First-principles data

* Zr1.5Y4.5FeSb2 in P-62m, random mixed crystal: r2SCAN+rVV10 mixing energy 38.4 meV/atom, interaction parameter 0.308 eV per shared site, net spin moment 0.00 μB/atom, density 6.03 g/cm³, volume above Vegard's law -0.1 %
* CaRu2Al10 intermetallic in Cmcm, (110) facet, outermost layer 3 Al, subsurface 2 Al: r2SCAN work function 3.99 eV
* CrTiF5 in Immm: r2SCAN+rVV10 net moment 0.71 μB per atom [experiment: CrTiF5 (phase not stated): saturation moment per atom 0.243 μB (4.2 K)]
* TeSe2 in P21: HSE06 + SOC undoped conductivity over relaxation time (best conducting, 600 K) 4.4e-05 ×10¹⁸ per Ω m s, undoped conductivity over relaxation time (best conducting, 900 K) 0.0054 ×10¹⁸ per Ω m s, undoped conductivity over relaxation time (second, 600 K) 3.8e-05 ×10¹⁸ per Ω m s, undoped conductivity over relaxation time (second, 900 K) 0.0044 ×10¹⁸ per Ω m s, undoped conductivity over relaxation time (third, 600 K) 2.9e-05 ×10¹⁸ per Ω m s, undoped conductivity over relaxation time (third, 900 K) 0.0035 ×10¹⁸ per Ω m s
* rubidium cerium samarium selenide Rb3CeSm3Se8 in R-3m: r2SCAN+rVV10 shifted to the HSE06 gap refractive index at 589 nm (across c) 2.64, refractive index at 589 nm (along c) 2.26
* AuCu2Li in I-4m2: r2SCAN volume 13.1 Å³ per atom
* Y8As3PTe3 in R-3m: r2SCAN+rVV10 band centre from the Fermi level (filled shells, P 3p) -3.27 eV, electrons per atom (filled shells, Te 5s) 1.6, band centre from the Fermi level (filled shells, Te 5s) -12.53 eV, electrons per atom (filled shells, Te 5p) 4.5, band centre from the Fermi level (filled shells, Te 5p) -4.16 eV
* ordered Al0.5In0.25Ga0.25 in P4/mmm: PBEsol lowest optical phonon at the zone centre (negative if imaginary) 42.49 cm⁻¹
* ordered W0.5Mo0.5Pt in Cmmm: r2SCAN (remark: doubtful) electron-phonon coupling constant λ 0.630, electrons' mean free path at 300 K 4.558 nm
* Sc2HfRu3 in P4/mmm, (101) surface, 12.1 Å film: PBEsol calculated band gap 0.00 eV
* scandium hafnium zirconium nitride ScHf2Zr3N6 in C2/m: r2SCAN colour CIELAB (L*) 95, colour CIELAB (a*) -5, colour CIELAB (b*) 16, colour CIELAB (C*) 16
* lead titanium oxide Pb8Ti8O23 in Pm: r2SCAN+U gap slope with pressure -461 meV/GPa, calculated gap slope with log volume 9.55 eV, hydrostatic bulk modulus 20.7 GPa